ZrZn2Sn (P4/mmm)
functional: r2SCAN
bulk resistivity times mean free path along the axis where the product is largest: 15.6 ×10⁻¹⁶ Ω m²

PdHfF6 (R-3), (01-12) face, terminated by F over 2 F, from the bulk band edges
functional: HSE06
surface electron affinity: 5.20 eV

Ba2CaTe3 (P-3m1)
functional: r2SCAN
computed smallest valence-to-conduction band gap at the same k-point: 2.468 eV

As16Te3 (R-3m)
functional: r2SCAN+rVV10
number of electrons in occupied 5p states per Te atom: 4.0
tellurium 5p band centre (filled states only, Fermi level at zero): -3.52 eV

CdSbS2Cl (Pnma)
functional: r2SCAN
energy separation ΔE to the next valence band: 0.00 eV

Ti4CuAg (P4/mmm)
functional: r2SCAN
density of states at the Fermi level: 0.57 per eV per atom

pyrite-type PdN2 (Pa-3)
functional: SCAN
computed smallest valence-to-conduction band gap at the same k-point: 0.166 eV

SbNbO4 (P21/c)
functional: r2SCAN
ΔH_f: -2.26 eV/atom

CrAgTe4 (P2/m)
functional: PBEsol
remark: not the ground state
net magnetization: 0.44 μB/atom

FeAl4 (C2/c)
functional: r2SCAN
Fe–Al nearest-neighbor distance: 2.31 Å

TlUH2Br8 (P-1)
functional: r2SCAN+rVV10
remark: has imaginary modes
largest imaginary phonon frequency: -12 1/cm
upper limit of the phonon spectrum: 2348 1/cm
highest zone-centre LO frequency: 2348 1/cm

Na2BaBiH (P4/mmm)
functional: r2SCAN+rVV10
distance to the convex hull: 67 meV/atom
cohesive energy of the solid: 2.51 eV/atom
D_calc: 4.79 g cm⁻³
energy of formation including the spin-orbit interaction: -0.627 eV/atom

BaSi (Cmcm)
functional: r2SCAN
interband part of Im ε(ω) at a photon energy of 3 eV: 13
interband part of Im ε(ω) at a photon energy of 5 eV: 6.4

Pmc21 ScAlN2(010) [wurtzite (10-10)] covered by Fd-3m Mg2GeO4(110), coincidence cell 2
functional: r2SCAN+rVV10
work of interfacial separation: 1.94 J/m²
shortest interatomic distance across the interface: 1.95 Å
interfacial dipole: 0.303 eV

Rb2CrSe3 (C2/m)
functional: r2SCAN+rVV10
max. atomic moment: 1.86 μ_B
net magnetization: 0.00 T
ferromagnetic stabilization energy relative to the lowest competing magnetic order: -9 meV per magnetic atom

ZnCr2PaO8 (F222)
functional: r2SCAN+U
hole mass along the a-axis: 1.6 mₑ
m*_h,∥c: 19 mₑ

IrP2 (P21/c)
functional: r2SCAN
m_e* (DOS): 0.95 mₑ
conduction-band effective DOS at 300 K: 2.3e+19 cm⁻³
energy separation between the two lowest conduction bands: 0.74 eV
effective mass (holes): 0.39 mₑ
m*_DOS,h: 1.2 mₑ
VB effective density of states at 300 K: 3.4e+19 cm⁻³

Cu2TiV3(PO4)6 (P1)
functional: r2SCAN+U
P–O nearest-neighbor distance: 1.51 Å
V–O nearest-neighbor distance: 1.86 Å
Ti–O nearest-neighbor distance: 1.88 Å
Cu–O nearest-neighbor distance: 2.11 Å

MgHfB4 (P6/mmm)
functional: r2SCAN
spectral position of the reflectivity minimum: 400 nm
minimum reflectance of the dip: 33 %

Ba2IrGaN (P4/mmm), cesium on the barium site, 1/12 substitution
functional: HSE06
remark: doubtful: it includes the strain energy of another functional's geometry
ΔE_sub: 1.89 eV

SrNi4Ga8 (I4/mmm)
functional: r2SCAN
reflectivity (450 nm): 52 %
reflectivity (550 nm): 50 %
reflectivity (633 nm): 53 %
reflectivity (650 nm): 55 %

SnO (Pmn21), nitrogen on the oxygen site
functional: r2SCAN+rVV10 with HSE06 band edges
acceptor level (1-/0) below E_c: 1.86 eV

Na2PtO2 (Immm), holes
functional: r2SCAN + SOC
thermopower at 300 K for a doping level of 1e+18 cm⁻³: 778 μV/K
thermopower at 300 K for a doping level of 1e+19 cm⁻³: 580 μV/K
thermopower at 300 K for a doping level of 1e+20 cm⁻³: 383 μV/K
thermopower at 300 K for a doping level of 1e+21 cm⁻³: 194 μV/K

Ca2YPd3 (Cmmm)
functional: r2SCAN
mean Bader atomic volume of calcium: 13.7 Å³
mean Bader atomic volume of yttrium: 15.2 Å³
mean Bader atomic volume of palladium: 28.9 Å³